Calculations on MgAl2O4 (space group R3m, rhombohedral) with DFT-PBEsol yield a volume of the unit cell (hexagonal axes, Z = 6) of 397.1 Å³ and a volume per atom of 9.455 Å³.

With MACE-MPA-0 (machine-learned potential), we obtain for WRu2Pt (space group Cmcm) a volume of the unit cell of 235.3 Å³, a number of formula units Z of 4 and a volume per atom of 14.71 Å³.

Calculations on Ca3CoIrO6 (space group R-3c, rhombohedral) with DFT-r2SCAN yield a volume of the unit cell (hexagonal axes) of 787.4 Å³, a number of atoms in the cell of 66 and a volume per atom of 11.93 Å³.

With DFT-PBE, we obtain for RbBiTe2 (space group P63/mmc, hexagonal) a volume of the unit cell of 322.9 Å³, a number of atoms in the cell of 8 and a volume per atom of 40.37 Å³.

Calculations on Cu5InSb (space group P4/mmm, tetragonal) with BEEF-vdW yield a volume of the unit cell (Z = 1) of 115.8 Å³ and a volume per atom of 16.55 Å³.

Calculations on Ca2TeSe (space group P4/mmm, tetragonal) with MACE-MPA-0 (machine-learned potential) yield a volume of the unit cell of 476.1 Å³, a number of formula units Z of 4 and a volume per atom of 29.76 Å³.

With DFT-PBEsol, we obtain for Li4Zr2SiGeO10 (space group P-4m2, tetragonal) a volume of the unit cell of 200.9 Å³ and a number of formula units Z of 1.

Calculations on Sr4GeS5 (space group P21/m) with DFT-r2SCAN yield a volume of the unit cell (20 atoms) of 560.4 Å³ and a volume per atom of 28.02 Å³.